First-principles data

Formula  Symmetry  Method  Computed energy gap [eV]
trigonal CdCl6RbTl  P312, No. 149  HSE06  3.67